Calculated properties

beta-BaZn2As2 [I4/mmm], (103) surface, ending in Zn over As
functional: DFT-r2SCAN
shift of the outer Zn atoms toward the vacuum, relative to the slab midplane: -0.28 Å

(011)-oriented CaBiVO5 surface [Pbca], O-terminated, with O, CaV, O, O and BiO2 beneath
functional: DFT-r2SCAN
shift of the outer O atoms toward the vacuum, relative to the slab midplane: -0.76 Å

(010)-oriented BaNd2NiO5 surface [Immm], terminated by 2 O, with BaNd2NiO beneath
functional: r2SCAN+U
shift of the outer O atoms toward the vacuum, relative to the slab midplane: -0.57 Å

Mg5In5Ga2 [C2/m], (001) surface, ending in half a plane of MgIn2 over Mg2In
functional: DFT-r2SCAN
shift of the outer In atoms toward the vacuum, relative to the slab midplane: -0.23 Å
shift of the outer Mg atoms toward the vacuum, relative to the slab midplane: -0.08 Å

(001)-oriented Ca4Nb2O9 surface [P2_1/c], terminated by a half layer of O, with CaO beneath
functional: DFT-r2SCAN
shift of the outer O atoms toward the vacuum, relative to the slab midplane: 0.21 Å

(10-1)-oriented CaBiO2F surface [P2_1/m], O-terminated, with CaBi beneath
functional: DFT-r2SCAN
shift of the outer O atoms toward the vacuum, relative to the slab midplane: -0.15 Å

(0001)-oriented Hf3Al4C6 surface [R-3m], Al-terminated, with C beneath
functional: DFT-r2SCAN
shift of the outer Al atoms toward the vacuum, relative to the slab midplane: -0.09 Å

(010)-oriented La2Ir3Ge5 surface [Ibam], Ge-terminated, with Ir beneath
functional: DFT-r2SCAN
shift of the outer Ge atoms toward the vacuum, relative to the slab midplane: -0.32 Å

(100)-oriented Cu2Se3 surface [Fdd2], Cu-terminated, with Se beneath
functional: DFT-r2SCAN
shift of the outer Cu atoms toward the vacuum, relative to the slab midplane: -1.83 Å

(10-14)-oriented BaB2S4 surface [R-3c], S-terminated, with Ba beneath
functional: r2SCAN+rVV10
shift of the outer S atoms toward the vacuum, relative to the slab midplane: 0.06 Å

(21-34)-oriented Bi3ScS6 surface [R-3], Bi2S3-terminated, with S beneath
functional: r2SCAN+rVV10
shift of the outer Bi atoms toward the vacuum, relative to the slab midplane: -0.11 Å

(001)-oriented BaCo3O6 surface [C2/m], terminated by a half layer of Ba, with 3 O beneath
functional: r2SCAN+U
shift of the outer Ba atoms toward the vacuum, relative to the slab midplane: -0.36 Å

(10-1)-oriented LuTa3O9 surface [P2_1/m], terminated by 2 O, with Lu and O beneath
functional: DFT-r2SCAN
shift of the outer O atoms toward the vacuum, relative to the slab midplane: -0.01 Å

Sr6GaN5 [P63/mcm], (10-12) surface, ending in Sr over N
functional: DFT-r2SCAN
shift of the outer Sr atoms toward the vacuum, relative to the slab midplane: -0.04 Å

(001)-oriented Hf2Pt3 surface [I4/mmm], terminated by a half layer of Pt, with Hf beneath
functional: DFT-r2SCAN
shift of the outer Pt atoms toward the vacuum, relative to the slab midplane: -0.17 Å

(110)-oriented zircon-type dysprosium chromate surface, terminated by 2 O, with DyCr beneath
functional: DFT-r2SCAN
shift of the outer O atoms toward the vacuum, relative to the slab midplane: 0.04 Å

(110)-oriented La3Ga2Sn3 surface [Cmcm], Sn-terminated, with La beneath
functional: DFT-r2SCAN
shift of the outer Sn atoms toward the vacuum, relative to the slab midplane: -0.37 Å

(001)-oriented Ag3Sn surface [I4/mmm], terminated by a half layer of AgSn, with 2 Ag beneath
functional: DFT-r2SCAN
shift of the outer Sn atoms toward the vacuum, relative to the slab midplane: -0.34 Å
shift of the outer Ag atoms toward the vacuum, relative to the slab midplane: -0.35 Å

(110)-oriented CeOs4B4 surface [P4_2/n], terminated by a half layer of Ce, with B beneath
functional: DFT-r2SCAN
shift of the outer Ce atoms toward the vacuum, relative to the slab midplane: -0.22 Å

(100)-oriented L21 Ni2NbSn surface, terminated by a half layer of NbSn, with 2 Ni beneath
functional: DFT-r2SCAN
shift of the outer Nb atoms toward the vacuum, relative to the slab midplane: -0.11 Å
shift of the outer Sn atoms toward the vacuum, relative to the slab midplane: -0.05 Å

(001)-oriented CuHg2GaTe4 surface [I-42m], terminated by a half layer of Hg, with 2 Te beneath
functional: r2SCAN+rVV10
shift of the outer Hg atoms toward the vacuum, relative to the slab midplane: -1.36 Å

aphthitalite (tripotassium sodium disulfate), (10-10) face, terminated by a half layer of KNa, with 2 O beneath
functional: DFT-r2SCAN
shift of the outer Na atoms toward the vacuum, relative to the slab midplane: -0.23 Å
shift of the outer K atoms toward the vacuum, relative to the slab midplane: -0.54 Å

(0001)-oriented Ni3Sn-type La3Al surface [P6_3/mmc], La3Al-terminated, with La3Al beneath
functional: DFT-r2SCAN
shift of the outer La atoms toward the vacuum, relative to the slab midplane: -0.01 Å
shift of the outer Al atoms toward the vacuum, relative to the slab midplane: -0.11 Å

K2NdP2S7 [P21/c], (10-3) surface, ending in half a plane of S over half a plane of K4S8, half a plane of S and P
functional: r2SCAN+rVV10
shift of the outer S atoms toward the vacuum, relative to the slab midplane: 0.11 Å